MgLa3N in Pm-3m | r2SCAN+rVV10 | energy above the convex hull 0.0 meV/atom | cohesive energy per atom 4.59 eV/atom | density of states at the Fermi energy 0.85 per eV per atom | bare Sommerfeld coefficient 10.05 mJ/(mol K²) | ρ 5.49 g/cm3
D022 Ni3V | r2SCAN | energy above the convex hull 0.0 meV/atom | cohesive energy per atom 4.88 eV/atom | density of states at the Fermi energy 0.55 per eV per atom | bare Sommerfeld coefficient 5.20 mJ/(mol K²) | ρ 8.68 g/cm3
ScFeCsSe3 in Cmcm | r2SCAN+rVV10 | energy above the convex hull 27 meV/atom | cohesive energy per atom 4.39 eV/atom | density of states at the Fermi energy 0.07 per eV per atom | bare Sommerfeld coefficient 1.08 mJ/(mol K²) | ρ 4.77 g/cm3
Ag5Al7 in Amm2 | r2SCAN | energy above the convex hull 36 meV/atom | cohesive energy per atom 3.29 eV/atom | density of states at the Fermi energy 0.29 per eV per atom | bare Sommerfeld coefficient 8.3 mJ/(mol K²) | ρ 6.14 g/cm3